Simulation summary

According to DFT-r2SCAN, LaCu2ZnGa in I-4m2, No. 119 has a size of the Cu NMR quadrupolar coupling CQ of 11.6 MHz, a highest Cu NQR frequency of 6.06 MHz, a zz component of the Zn electric-field-gradient tensor in its principal axis system of 0.36 ×10²¹ V/m², an asymmetry parameter of the electric field gradient at Zn of 0.00, a size of the Zn NMR quadrupolar coupling CQ of 1.06 MHz and a highest Zn NQR frequency of 0.319 MHz. At the DFT-r2SCAN level, Ca2HfTiO6 in P21/c, No. 14 shows a size of the Hf NMR quadrupolar coupling CQ of 312 MHz, a highest Hf NQR frequency of 60.5 MHz, a zz component of the Ti electric-field-gradient tensor in its principal axis system of 0.65 ×10²¹ V/m², an asymmetry parameter of the electric field gradient at Ti of 0.99, a size of the Ti NMR quadrupolar coupling CQ of 3.91 MHz and a highest Ti NQR frequency of 0.748 MHz.